Crystal & Space group & Method & Remark & Result \\
\hline
AgCuPdSb & F-43m & PET-MAD-S 1.6 (machine-learned potential) & - & volume of the unit cell 269.9 Å³; number of formula units Z 4; volume per atom 16.87 Å³ \\
Ca3Ga3Rh & C2/m & r2SCAN & - & cell volume (Z = 4) 654.1 Å³; volume per atom 23.36 Å³ \\
In2Nb3Zn & P4/mmm & LDA & - & cell volume (Z = 1) 103.2 Å³ \\
CaBeSiS4 & I-4 & PBE & - & cell volume V 297.1 Å³; number of atoms in the cell 14; volume per atom 21.22 Å³ \\
AlNbNi2 & P4/mmm & rSCAN & - & cell volume (Z = 1) 51.23 Å³; volume per atom 12.81 Å³ \\
PbSe2Si2 & P-3m1 & r2SCAN+rVV10 & - & unit-cell volume 128.6 Å³; number of formula units Z 1 \\
Ga2MgTi & P4/mmm & r2SCAN & - & unit cell volume (4 atoms) 65.20 Å³ \\
C4H6O2 & Fdd2 & r2SCAN+D3(BJ) & - & unit-cell volume 863.9 Å³; number of atoms in the cell 96 \\
xenon (Xe) & Fm-3m & HSE06+D3 & - & unit cell volume 287.6 Å³; number of atoms in the cell 4 \\
NbS5TeW2 & P3m1 & optB88-vdW & - & cell volume (Z = 1) 180.8 Å³ \\
B1 scandium phosphide & - & PBEsol & - & unit cell volume (Z = 4) 145.1 Å³; volume per atom 18.14 Å³ \\
Ba4InI3 & P2/c & r2SCAN+rVV10 & - & unit cell volume 710.9 Å³; number of formula units Z 2 \\
rutile-type nickel difluoride & - & HSE06+D3 & D3 may have made this false & unit cell volume (Z = 2) 66.36 Å³; volume per atom 11.06 Å³ \\
CHf2N3Zr2 & R-3m & r2SCAN & - & unit cell volume (hexagonal axes) 289.4 Å³; number of atoms in the cell 24 \\
Au3Ga & Immm & r2SCAN & - & unit cell volume (Z = 2) 138.4 Å³; volume per atom 17.30 Å³ \\
Zn3Mg3N4 & P2/m & r2SCAN & - & volume of the conventional unit cell 119.8 Å³; number of formula units Z 1; volume per atom 11.98 Å³ \\